{"formula": "hexagonal Pd₂AsTe", "sg": "No. 187", "xc": "PBEsol+DMFT", "Sommerfeld parameter γ [mJ/(mol K²)]": 4.556}
{"formula": "trigonal CaCo₂O₆", "sg": "No. 162", "case": "same cell size and shape as CaIr₂O₆", "xc": "PBEsol+DMFT", "Sommerfeld parameter γ [mJ/(mol K²)]": 140.58}
{"formula": "hexagonal Zr₃CoAl₃Sn₂", "sg": "No. 189", "xc": "PBEsol+DMFT", "Sommerfeld parameter γ [mJ/(mol K²)]": 33.264}
{"formula": "tetragonal VGa₃", "sg": "No. 139", "xc": "PBEsol+DMFT", "Sommerfeld parameter γ [mJ/(mol K²)]": 3.624}
{"formula": "tetragonal Nb₂Rh₂In", "sg": "No. 139", "xc": "PBEsol+DMFT", "Sommerfeld parameter γ [mJ/(mol K²)]": 13.675}
{"formula": "orthorhombic Sc₂IrNi", "sg": "No. 65", "xc": "PBEsol+DMFT", "Sommerfeld parameter γ [mJ/(mol K²)]": 5.652}
{"formula": "MnIrSi2", "sg": "C2/m", "xc": "PBEsol+DMFT", "Sommerfeld parameter γ [mJ/(mol K²)]": 1.108}
{"formula": "orthorhombic BaCu₃O₄", "sg": "No. 65", "xc": "PBEsol+DMFT", "Sommerfeld parameter γ [mJ/(mol K²)]": 24.440}
{"formula": "orthorhombic Ru₃Pd₃Al₅Sn", "sg": "No. 35", "case": "under biaxial strain of +1% in the (001) plane", "xc": "PBEsol+DMFT", "Sommerfeld parameter γ [mJ/(mol K²)]": 6.16}
{"formula": "orthorhombic HfCrP", "sg": "No. 62", "case": "(001)-oriented surface, film thickness 14.9 Å", "xc": "PBEsol+DMFT", "Sommerfeld parameter γ [mJ/(mol K²)]": 13.086}
{"formula": "tetragonal Ti₃MnFe₂", "sg": "No. 123", "xc": "PBEsol+DMFT", "Sommerfeld parameter γ [mJ/(mol K²)]": 19.968}
{"formula": "PtNi4Al5", "sg": "P4/m", "xc": "PBEsol+DMFT", "Sommerfeld parameter γ [mJ/(mol K²)]": 9.83}
{"formula": "monoclinic V₂Pt₂S₆TeSe", "sg": "No. 8", "xc": "PBEsol+DMFT", "Sommerfeld parameter γ [mJ/(mol K²)]": 47.03}
{"formula": "orthorhombic CrNi₅", "sg": "No. 38", "xc": "PBEsol+DMFT", "Sommerfeld parameter γ [mJ/(mol K²)]": 38.886}
{"formula": "orthorhombic RuCo₂Ni₂RhAl₆", "sg": "No. 25", "xc": "PBEsol+DMFT", "Sommerfeld parameter γ [mJ/(mol K²)]": 18.01}
{"formula": "Mo2Ge", "sg": "I4/mmm", "xc": "PBEsol+DMFT", "Sommerfeld parameter γ [mJ/(mol K²)]": 5.136}
{"formula": "trigonal CoAu₂CuIn₂", "sg": "No. 156", "xc": "PBEsol+DMFT", "Sommerfeld parameter γ [mJ/(mol K²)]": 15.948}
{"formula": "trigonal Co₂AlSn₂", "sg": "No. 164", "case": "under biaxial strain of -1% in the (101̄0) plane", "xc": "PBEsol+DMFT", "Sommerfeld parameter γ [mJ/(mol K²)]": 5.250}
{"formula": "tetragonal Ti₄TaCo₅", "sg": "No. 123", "xc": "PBEsol+DMFT", "Sommerfeld parameter γ [mJ/(mol K²)]": 49.59}
{"formula": "Mg2RuSn", "sg": "P63/mmc", "case": "(0001) surface, 8.6 Å film", "xc": "PBEsol+DMFT", "Sommerfeld parameter γ [mJ/(mol K²)]": 5.648}
{"formula": "orthorhombic Pt₃Co₂", "sg": "No. 65", "xc": "PBEsol+DMFT", "Sommerfeld parameter γ [mJ/(mol K²)]": 77.20}
{"formula": "Ti6GaO", "sg": "R-3", "xc": "PBEsol+DMFT", "Sommerfeld parameter γ [mJ/(mol K²)]": 21.016}
{"formula": "orthorhombic Zr₃VN₄", "sg": "No. 25", "case": "same cell size and shape as Zr₃TiN₄", "xc": "PBEsol+DMFT", "Sommerfeld parameter γ [mJ/(mol K²)]": 14.424}
{"formula": "tetragonal BaCoGe", "sg": "No. 129", "xc": "PBEsol+DMFT", "Sommerfeld parameter γ [mJ/(mol K²)]": 7.218}